Calculated properties

formula & symmetry & system & functional & result \\
\hline
Ga$_{2}$Al$_{4}$O$_{9}$ & P$\bar{3}$c1 & temperature: 300 & PET-OMAD, anharmonic (SCPH), at 300 K, on a structure that the potential relaxed and DFT didn't & MLIP-based SCPH volume V at room temperature 9.05 Å3/atom; vibrational entropy at room temperature from SCPH with a machine-learning potential 192 J/(mol K) \\
ZrV$_{3}$S$_{5}$Te$_{3}$ & P3m1 & - & PBEsol+DMFT & electronic heat capacity coefficient 65.17 mJ/(mol K²) \\